Calculations on HfSnS$_4$ [P2/m] with r2SCAN+rVV10 yield a one-dimensional r.m.s. amplitude of vibration of hafnium atoms at 298 K of 0.115 Å, a one-dimensional r.m.s. amplitude of vibration of tin atoms at 298 K of 0.116 Å and a one-dimensional r.m.s. amplitude of vibration of sulfur atoms at 298 K of 0.102 Å.

With r²SCAN, we obtain for PrCo2Ge2 [I4/mmm] a one-dimensional r.m.s. amplitude of vibration of praseodymium atoms at 298 K of 0.073 Å, a one-dimensional r.m.s. amplitude of vibration of cobalt atoms at 298 K of 0.074 Å and a one-dimensional r.m.s. amplitude of vibration of germanium atoms at 298 K of 0.073 Å.

Calculations on MgSb$_2$O$_6$ [P4$_2$/mnm] with r²SCAN yield a one-dimensional r.m.s. amplitude of vibration of magnesium atoms at 298 K of 0.067 Å, a one-dimensional r.m.s. amplitude of vibration of antimony atoms at 298 K of 0.050 Å and a one-dimensional r.m.s. amplitude of vibration of oxygen atoms at 298 K of 0.071 Å.

With r²SCAN, we obtain for Ca$_6$HfS$_8$ [Fm-3m] a one-dimensional r.m.s. amplitude of vibration of calcium atoms at 298 K of 0.092 Å, a one-dimensional r.m.s. amplitude of vibration of hafnium atoms at 298 K of 0.082 Å and a one-dimensional r.m.s. amplitude of vibration of sulfur atoms at 298 K of 0.087 Å.

With r²SCAN, we obtain for matlockite-type YOCl a one-dimensional r.m.s. amplitude of vibration of yttrium atoms at 298 K of 0.078 Å, a one-dimensional r.m.s. amplitude of vibration of oxygen atoms at 298 K of 0.082 Å and a one-dimensional r.m.s. amplitude of vibration of chlorine atoms at 298 K of 0.114 Å.

With r2SCAN+U, we obtain for Cu2NiGeO4 [P2/m] a one-dimensional r.m.s. amplitude of vibration of copper atoms at 298 K of 0.099 Å, a one-dimensional r.m.s. amplitude of vibration of nickel atoms at 298 K of 0.065 Å, a one-dimensional r.m.s. amplitude of vibration of germanium atoms at 298 K of 0.058 Å and a one-dimensional r.m.s. amplitude of vibration of oxygen atoms at 298 K of 0.068 Å.

Calculations on Cd$_3$BeO$_4$ [Pmn2$_1$] with r²SCAN yield a one-dimensional r.m.s. amplitude of vibration of cadmium atoms at 298 K of 0.105 Å, a one-dimensional r.m.s. amplitude of vibration of beryllium atoms at 298 K of 0.089 Å and a one-dimensional r.m.s. amplitude of vibration of oxygen atoms at 298 K of 0.099 Å.

Calculations on Mn$_5$Ga$_6$ [C2/m] with r²SCAN yield a one-dimensional r.m.s. amplitude of vibration of manganese atoms at 298 K of 0.085 Å and a one-dimensional r.m.s. amplitude of vibration of gallium atoms at 298 K of 0.087 Å.

Calculations on Sr3GeO5 [P4/ncc] with r²SCAN yield a one-dimensional r.m.s. amplitude of vibration of strontium atoms at 298 K of 0.092 Å, a one-dimensional r.m.s. amplitude of vibration of germanium atoms at 298 K of 0.072 Å and a one-dimensional r.m.s. amplitude of vibration of oxygen atoms at 298 K of 0.106 Å.

Calculations on Pb$_2$CdTeO$_6$ [C2/c] with r²SCAN yield a one-dimensional r.m.s. amplitude of vibration of lead atoms at 298 K of 0.101 Å, a one-dimensional r.m.s. amplitude of vibration of cadmium atoms at 298 K of 0.088 Å, a one-dimensional r.m.s. amplitude of vibration of tellurium atoms at 298 K of 0.067 Å and a one-dimensional r.m.s. amplitude of vibration of oxygen atoms at 298 K of 0.105 Å.

With r2SCAN+U, we obtain for SrNi(SO$_4$)$_2$ [R-3] a one-dimensional r.m.s. amplitude of vibration of strontium atoms at 298 K of 0.104 Å, a one-dimensional r.m.s. amplitude of vibration of nickel atoms at 298 K of 0.077 Å, a one-dimensional r.m.s. amplitude of vibration of sulfur atoms at 298 K of 0.073 Å and a one-dimensional r.m.s. amplitude of vibration of oxygen atoms at 298 K of 0.096 Å.

With r²SCAN, we obtain for Ca$_2$ZnP$_2$ [Cmc2$_1$] a one-dimensional r.m.s. amplitude of vibration of calcium atoms at 298 K of 0.099 Å, a one-dimensional r.m.s. amplitude of vibration of zinc atoms at 298 K of 0.101 Å and a one-dimensional r.m.s. amplitude of vibration of phosphorus atoms at 298 K of 0.088 Å.

With r2SCAN+U, we obtain for MgV$_2$O$_5$ [Cmcm] a one-dimensional r.m.s. amplitude of vibration of magnesium atoms at 298 K of 0.086 Å, a one-dimensional r.m.s. amplitude of vibration of vanadium atoms at 298 K of 0.070 Å and a one-dimensional r.m.s. amplitude of vibration of oxygen atoms at 298 K of 0.101 Å.

Calculations on Ti$_3$Nb$_2$C$_4$ [C2/m] with r²SCAN yield a one-dimensional r.m.s. amplitude of vibration of titanium atoms at 298 K of 0.052 Å, a one-dimensional r.m.s. amplitude of vibration of niobium atoms at 298 K of 0.050 Å and a one-dimensional r.m.s. amplitude of vibration of carbon atoms at 298 K of 0.059 Å.

With r2SCAN+U, we obtain for CoSc$_2$TiO$_6$ [R3] a one-dimensional r.m.s. amplitude of vibration of cobalt atoms at 298 K of 0.073 Å, a one-dimensional r.m.s. amplitude of vibration of scandium atoms at 298 K of 0.067 Å, a one-dimensional r.m.s. amplitude of vibration of titanium atoms at 298 K of 0.063 Å and a one-dimensional r.m.s. amplitude of vibration of oxygen atoms at 298 K of 0.074 Å.

Calculations on TiO(IO$_3$)$_2$ [Cmc2$_1$] with r2SCAN+rVV10 yield a one-dimensional r.m.s. amplitude of vibration of titanium atoms at 298 K of 0.076 Å, a one-dimensional r.m.s. amplitude of vibration of iodine atoms at 298 K of 0.089 Å and a one-dimensional r.m.s. amplitude of vibration of oxygen atoms at 298 K of 0.113 Å.